First-principles data

When Al2TeSe (space group R3m, No. 160) is calculated with PET-OMat-S+D3(BJ) (machine-learned potential), the volume of the unit cell (hexagonal axes) is 328.5 Å³ and the number of formula units Z is 3.
When AlWS4 (space group Cmmm, No. 65) is calculated with HSE06, the volume of the unit cell is 226.9 Å³, the number of formula units Z is 2 and the volume per atom is 18.91 Å³.
When YGa3 (space group Pm-3m) is calculated with optB88-vdW, the volume of the unit cell (4 atoms) is 78.24 Å³.
When ordered In0.5Ga0.5Te (space group I222, No. 23) is calculated with PBEsol, the volume of the unit cell is 454.9 Å³ and the number of atoms in the cell is 16.
We ran r2SCAN on MnAgF5 (space group C2/c, No. 15) and found that its volume of the unit cell (28 atoms) is 399.0 Å³.
When LuInGa2O6 (space group Cm) is calculated with PBE, the volume of the unit cell (Z = 2) is 249.2 Å³.
When TaCd3 (space group Pm-3m) is calculated with SevenNet-0 (machine-learned potential), the volume of the unit cell (Z = 1) is 80.42 Å³.
We ran AM05 on Li2MgI4 (space group Cmmm) and found that its volume of the unit cell (Z = 2) is 433.0 Å³.
When Zr2HfBa3Sb6 (space group C2/m, No. 12) is calculated with BEEF-vdW, the volume of the unit cell is 790.5 Å³ and the number of formula units Z is 2.
When Hf4CN (space group Cmmm, No. 65) is calculated with PBEsol, the volume of the unit cell is 186.2 Å³ and the number of atoms in the cell is 12.
When RhFeLa2Te6 (space group Pmn2_1, No. 31) is calculated with r²SCAN+rVV10, the volume of the unit cell (Z = 2) is 542.2 Å³ and the volume per atom is 27.11 Å³.
We ran PET-MAD-S 1.6 (machine-learned potential) on PbSrF6 (space group P312, No. 149) and found that its volume of the unit cell (8 atoms) is 147.9 Å³.